Computed values

YPtIn (space group P-62m, No. 189)
functional: r2SCAN
states at Fermi level with spin-orbit coupling: 0.69 per eV per atom

Zr3Ir5 (space group Cmmm)
functional: r2SCAN
states at Fermi level with spin-orbit coupling: 0.43 per eV per atom
cohesive energy with spin-orbit coupling: 6.93 eV/atom

Ba2AgZnSn2 (space group P-6m2, No. 187)
functional: r2SCAN
states at Fermi level with spin-orbit coupling: 0.41 per eV per atom

Hf3Rh2CuZn3 (space group P-62m, No. 189)
functional: r2SCAN
states at Fermi level with spin-orbit coupling: 0.50 per eV per atom
cohesive energy with spin-orbit coupling: 4.67 eV/atom

CuAuZn2 (space group I4/mmm, No. 139)
functional: r2SCAN
states at Fermi level with spin-orbit coupling: 0.25 per eV per atom

ZrInBi (space group I4/mmm, No. 139)
functional: r²SCAN+rVV10
states at Fermi level with spin-orbit coupling: 0.24 per eV per atom

Te2Se (space group P6_3/mmc, No. 194)
functional: r²SCAN+rVV10
states at Fermi level with spin-orbit coupling: 0.12 per eV per atom

VPt6Ag (space group P4/mmm)
functional: r2SCAN
states at Fermi level with spin-orbit coupling: 1.04 per eV per atom

La2Zn4Ga3Sn (space group P-4m2, No. 115)
functional: r2SCAN
states at Fermi level with spin-orbit coupling: 0.31 per eV per atom

CuBi2 (space group C2/m, No. 12)
functional: r²SCAN+rVV10
states at Fermi level with spin-orbit coupling: 0.35 per eV per atom

WMo3 (space group R-3m, No. 166)
functional: r2SCAN
states at Fermi level with spin-orbit coupling: 0.50 per eV per atom

Na6Au7Cd16 (space group Fm-3m, No. 225)
functional: r2SCAN
states at Fermi level with spin-orbit coupling: 0.34 per eV per atom

Sr2Pd6BiSb (space group C2/m, No. 12)
functional: r2SCAN
states at Fermi level with spin-orbit coupling: 0.41 per eV per atom

Ni2HfSn (space group P63/mmc)
functional: r2SCAN
states at Fermi level with spin-orbit coupling: 0.70 per eV per atom

RbPtPb (space group C2/m, No. 12)
functional: r2SCAN
states at Fermi level with spin-orbit coupling: 0.32 per eV per atom

LaRhPdSbAs (space group P4/nmm, No. 129)
functional: r2SCAN
states at Fermi level with spin-orbit coupling: 0.39 per eV per atom